Calculated properties

r2SCAN meta-GGA predicts that CuGaSiSe4 (I-4) has a unit-cell volume of 325.8 Å³, a number of atoms in the cell of 14 and a volume per atom of 23.27 Å³. PET-MAD-S 1.6 (machine-learned potential) gives hcp hafnium metal a unit-cell volume of 45.03 Å³ and a number of atoms in the cell of 2. DFT-LDA gives CuAu-ordered Ga0.5Al0.5N a volume of the unit cell (4 atoms) of 42.39 Å³. HSE06 hybrid DFT predicts that W2IrCo (I4/mmm) has a volume of the unit cell (8 atoms) of 110.5 Å³. r2SCAN meta-GGA predicts that Sc3PtNi2 (P4/mmm) has a conventional cell volume (6 atoms) of 97.91 Å³. r2SCAN meta-GGA gives NaMgSb (F-43m) a cell volume V (Z = 4) of 333.4 Å³. HSE06 hybrid DFT gives platinum digermanide (PtGe2) (Fm-3m) a unit cell volume of 216.4 Å³ and a number of formula units Z of 4. MACE-MPA-0 (machine-learned potential) gives Be4Te3O (P-43m) a unit cell volume of 140.3 Å³, a number of formula units Z of 1 and a volume per atom of 17.53 Å³.